First-principles data

r2SCAN + SOC run on ZrHf2N4 (#63), conduction electrons (remark: The undoped crystal's own electrons and holes change the coefficient by 10 μV/K or more up to 10¹⁸ per cm³ at 300 K, up to 10¹⁹ at 600 K and up to 10²⁰ at 900 K, and the second set's often at heavier doping and lower temperature too. Those values hang on the gap, and on giving electrons and holes the same relaxation time. r2SCAN usually makes a gap too narrow. HSE06 gives these bands a gap of 0.72 eV) finished: thermopower at 300 K for a doping level of 1e+18 cm⁻³ = -411 μV/K, thermopower at 300 K for a doping level of 1e+19 cm⁻³ = -242 μV/K, thermopower at 300 K for a doping level of 1e+20 cm⁻³ = -90 μV/K, thermopower at 300 K for a doping level of 1e+21 cm⁻³ = -22 μV/K
r2SCAN+rVV10 run on amorphous aluminum zinc calcium oxide (Al0.64Zn0.29Ca0.07O1.32) (remark: a learned potential made the glass) finished: mass density (ρ) = 3.712 g cm⁻³, tensile modulus = 120.671 GPa, mean cationic coordination number ⟨CN⟩ = 4.511, average bond length = 1.907 Å, energy of formation from the elements = -2.819 eV/atom
SG4 run on AlLa2Mg (#225) finished: lowest q = 0 optical phonon frequency ν_opt (minus sign if imaginary) = 125.3 cm^-1
r2SCAN+rVV10 with HSE06 band edges run on I4/mmm ZrH2(101) on Cm ScAl3N4(010) [wurtzite (11-20)] (remark: this method failed a lab check: a barrier's change between two metals on one substrate) finished: Schottky barrier Φn = 2.27 eV, Schottky barrier Φp = 2.77 eV
HSE06+D3(BJ) run on SnTi2AsTe2 (#115) (remark: without LO-TO splitting) finished: ω_max(Γ) = 300 cm^-1
MS1 run on Al2In2PSb3 (#6), neutral antimony vacancy (site 1 of 3), vs. pure elements, 32 atoms/cell (remark: doubtful: it includes the strain energy of another functional's geometry) finished: energy of formation = 1.38 eV
r2SCAN+rVV10 run on CuMnAs(001)/BeO(10-10) finished: minimum interfacial distance = 2.08 Å, interfacial dipole shift = 1.26 eV
DFT-r2SCAN run on In6ZnMg5 (#71) finished: imaginary part of the dielectric constant due to interband transitions at 3 eV = 6.0, imaginary part of the dielectric constant due to interband transitions at 5 eV = 1.1
PBEsol+SOC run on CeCo2P2 (I4/mmm) finished: N(E) within ~0.4 eV of EF = 1.310 states/eV per atom, largest local magnetic moment (spin contribution) = 0.637 Bohr magnetons, max. abs. orbital moment on a single atom = 0.082 Bohr magnetons
r2SCAN+rVV10 run on Mo3Ga(110)/ScRh3(110) finished: work of separation per unit area = 5.74 J/m2, minimum interfacial distance = 2.51 Å, Φ(Mo3Ga) − Φ(ScRh3) = -0.362 eV
DFT-r2SCAN run on In3PO4 (P63) (remark: signs depend on the cell's orientation) finished: piezoelectric coefficient d14 = -2.9 pC/N, piezoelectric coefficient d15 = -1.0 pC/N, piezoelectric coefficient d31 = -1.6 pC/N, piezoelectric coefficient d33 = 3.0 pC/N
r2SCAN+D3(BJ) run on BiMgCaI (#166) finished: lowest q = 0 optical phonon frequency ν_opt (minus sign if imaginary) = 34.02 cm^-1